Formula	Space group	Method	Result
CdZnSe2	P3m1	Stillinger-Weber (force field)	cell volume V 100.3 Å³; number of formula units Z 1
ZnSiP2	R3m	MACE-MPA-0 (machine-learned potential)	cell volume V (hexagonal axes) 234.6 Å³; number of formula units Z 3
RbLiSiF6	P3m1	r²SCAN	cell volume V 146.9 Å³; number of atoms in the cell 9
CsCl-type CoSi	Pm-3m	GGA-PBE	cell volume V 21.57 Å³; number of atoms in the cell 2; volume per atom 10.79 Å³
ThRu4As10P2	C2/m	r²SCAN	cell volume V 605.2 Å³; number of atoms in the cell 34
TiTaPtAl5	P4/mmm	GGA-PBEsol	cell volume V 123.5 Å³; number of formula units Z 1
RbAlAsH	P63mc	GGA-PBEsol	cell volume V (8 atoms) 183.1 Å³
Ca2Ga2As	P-3m1	r²SCAN	cell volume V 349.3 Å³; number of atoms in the cell 15
Sn2Ge5Si	C2	DFT-LDA	cell volume V 395.9 Å³; number of formula units Z 2
Ta4W	R-3m	r2SCAN+rVV10	cell volume V (hexagonal axes, 15 atoms) 261.9 Å³
SnWO5	I4mm	GGA-PBE	cell volume V (Z = 2) 265.2 Å³
scheelite-type AgReO4	-	HSE	cell volume V (24 atoms) 357.4 Å³; volume per atom 14.89 Å³
Rb4Mo14N21	P-6	r²SCAN	cell volume V 500.8 Å³; number of atoms in the cell 39; volume per atom 12.84 Å³
ZnGaSe2	P-3m1	r2SCAN+rVV10	cell volume V (8 atoms) 179.0 Å³
Pd2NCl	P42	PET-MAD-S 1.6 (machine-learned potential)	cell volume V (Z = 4) 305.3 Å³
TaRh3	P63/mmc	DFT-LDA	cell volume V (8 atoms) 111.9 Å³
Ag2InAuSn2	P-4m2	BEEF-vdW	cell volume V 152.7 Å³; number of formula units Z 1
InAl2Sb3	Imm2	PET-OMAD-S (machine-learned potential)	cell volume V (12 atoms) 369.4 Å³
Pd8Ag	I4/mmm	r²SCAN	cell volume V 272.8 Å³; number of atoms in the cell 18
Ca3Hf2ZrO9	Cmmm	SevenNet-l3i5 (machine-learned potential)	cell volume V 422.2 Å³; number of formula units Z 2; volume per atom 14.07 Å³
Hf3Ti3Ge2Si	P-62m	r²SCAN	cell volume V (Z = 1) 157.3 Å³; volume per atom 17.48 Å³
LiCr2IO6	R3	HSE	cell volume V (hexagonal axes, Z = 3) 324.6 Å³
InAl3As4	Pmm2	GFN1-xTB (tight binding)	cell volume V 180.7 Å³; number of atoms in the cell 8
Gd3GaSb3	Cmce	PBE+U	cell volume V (56 atoms) 1625 Å³
zinc-blende AlSb	-	RPBE	cell volume V (8 atoms) 247.9 Å³
Ta5Ge3	P63/mcm	PET-OMat-S (machine-learned potential)	cell volume V (16 atoms) 270.7 Å³
K2SrZn2Se3S	Cm	GGA-PBEsol	cell volume V 488.6 Å³; number of atoms in the cell 18
CaAgP	P63/mmc	SCAN+rVV10	cell volume V (Z = 2) 123.3 Å³
Ba3BiN	R-3m	r2SCAN+rVV10	cell volume V (hexagonal axes) 1513 Å³; number of atoms in the cell 45
PbF3	P1	r2SCAN+rVV10	cell volume V (Z = 2) 109.5 Å³
TaMoSeSTe2	P3m1	rev-vdW-DF2	cell volume V 136.6 Å³; number of formula units Z 1; volume per atom 22.77 Å³
KBa3	Fm-3m	GGA-PBEsol	cell volume V (Z = 4) 982.2 Å³